Computed values

PET-OMAD-S (machine-learned potential) gives epsilon-hafnium dihydride a bulk modulus of 155 GPa.
r2SCAN+rVV10 predicts that BaSrSb2As2 (Pm) has a bulk modulus of 40 GPa.
r2SCAN meta-GGA predicts that K₇LiSi₈ (Pa3̄, #205) has a bulk modulus of 19 GPa.
GGA-PBEsol gives SrCuIn (C2/m, #12) a bulk modulus of 38 GPa.
r2SCAN meta-GGA predicts that Ag5Zn2Al2 (P-1) has a bulk modulus of 89 GPa.
r2SCAN meta-GGA predicts that Mg₃Zn₄Ga₄ (Immm, #71) has a bulk modulus of 62 GPa.
PET-MAD-S 1.6 (machine-learned potential) predicts that Cd₃Mg₂S₄Te (R3m, #160) has a bulk modulus of 53 GPa.
MACE-MPA-0 (machine-learned potential) predicts that HfPtIn (P-62m) has a bulk modulus of 143 GPa.